Within HSE06, Se on the Ta site (Se(Ta)) in a-Ta–O (28.6 at.% Ta and 71.4 at.% O) (remark: this method failed its lab check; a learned potential made the glass) is found to have a SD of the (+1/0) level above E_V over sites of 0.47 eV, a SD of the (0/-1) level above E_V over sites of 0.27 eV and a SD of the (+1/-1) level above E_V over sites of 0.29 eV.